Formula & Symmetry & Case & Method & Result \\
\hline
RbLiCd$_2$Bi$_2$ & P$\bar{3}$m1, No. 164 & temperature: 300, doping: 20 & r²SCAN & complexity factor with 10²⁰ electrons per cm³ at 300 K 2.5; ratio of the best axis's peak power factor with electrons at 300 K to the worst axis's at that doping 37.8; complexity factor with 10²⁰ holes per cm³ at 300 K 10.1; ratio of the best axis's peak power factor with holes at 300 K to the worst axis's at that doping 5.7; two-signed Seebeck coefficient at 300 K 0 μV/K \\
Cu$_3$Ga$_4$Al & P4/mmm, No. 123 & - & r2SCAN+rVV10 & spin polarisation of the current, negative for the minority spin 0.0 %; root-mean-square Fermi velocity 10.32 10⁵ m/s; lowest plasma frequency of any direction 6.06 eV; resistivity times mean free path 10.7 10⁻¹⁶ Ω m²; resistivity times mean free path, along the best axis 9.6 10⁻¹⁶ Ω m²; resistivity times mean free path, along the worst axis 13.6 10⁻¹⁶ Ω m² \\
GaAlPSb & Pmm2, No. 25 & uniaxial strain ∥ [010]: -1.2% & PBE+D3(BJ) & calculated smallest direct gap 0.348 eV \\
Sr4Cu3Ga & P-6m2 & - & PBEsol & net moment 0.00 μB per atom \\